Sr2CaSe3 (strontium calcium selenide) (P-3m1, #164)
functional: DFT-PBEsol
unit cell volume (Z = 1): 170.0 Å³
volume per atom: 28.33 Å³